[r²SCAN+D4] bismuth scandate in R-3: unit-cell volume (hexagonal axes, 30 atoms) = 463.5 Å³
[r²SCAN] Cu4AuZn3 in Pmma: volume of the conventional unit cell (Z = 2) = 208.5 Å³
[GGA-PBEsol] TiTaWMo in Pmmm: unit cell volume (4 atoms) = 63.83 Å³
[GFN1-xTB (tight binding)] Al3GaP4 in P-43m: unit cell volume = 173.3 Å³, number of formula units Z = 1
[DFT-LDA] Cd2ZnS3 in C2: cell volume = 533.5 Å³, number of atoms in the cell = 24
[GGA-PBE] Ti8NiCu3 in P4/mmm: cell volume (Z = 1) = 183.4 Å³
[r²SCAN] PbZrO3 in Amm2: unit-cell volume = 146.9 Å³, number of formula units Z = 2
[r²SCAN] Ca5Ru19P12 in P-62m: volume of the conventional unit cell (Z = 1) = 534.2 Å³, volume per atom = 14.84 Å³